When Cs2Sn2S5 [P-43m] is calculated with r²SCAN+rVV10, the total magnetic moment per formula unit is 0.00 μB. We ran r²SCAN+D3(BJ) on Mg2VI6 [P-31m, #162] (remark: other calculations of this phase find no net moment) and found that its total magnetic moment per formula unit is 3.00 μB. When Sc4CuAg3 [Im-3m, #229] is calculated with PBE, the total magnetic moment per formula unit is 0.00 μB. We ran r²SCAN+rVV10 on ZrBrCl [C2/m] and found that its total magnetic moment per formula unit is 0.00 μB. We ran MS-PBEl on AgMnAlTe3 [P1, #1] and found that its total magnetic moment per formula unit is 0.00 μB. We ran r2SCAN on CoNi6Cu [P4/mmm, #123] and found that its total magnetic moment per formula unit is 5.90 μB. We ran r2SCAN on Ac2ZnRhO6 [P21/c] and found that its total magnetic moment per formula unit is 0.00 μB. We ran r2SCAN on Pd3Te4 [Fd-3m] and found that its total magnetic moment per formula unit is 0.00 μB. We ran HSE06 on GaAlGeO5 [Pnma, #62] and found that its total magnetic moment per formula unit is 0.00 μB. We ran r2SCAN on EuY [P-3m1, #164] and found that its total magnetic moment per formula unit is 7.31 μB. When half-Heusler MgCuSn is calculated with r2SCAN, the total magnetic moment per formula unit is 0.00 μB. When NiCuSb2 [P-3m1] is calculated with PBE, the total magnetic moment per formula unit is 0.00 μB. We ran r²SCAN+U on NaLi2CeCl6 [R3, #146] and found that its total magnetic moment per formula unit is 1.0 μB. We ran r²SCAN+rVV10 on GdAlF6 [R-3] and found that its total magnetic moment per formula unit is 7.00 μB. When Rh3Ga3Ge4 [Im-3m, #229] is calculated with r2SCAN, the total magnetic moment per formula unit is 0.00 μB. We ran r²SCAN0 on Sc3CrO6 [R-3] (remark: in its own antiferromagnetic order) and found that its total magnetic moment per formula unit is 0.00 μB.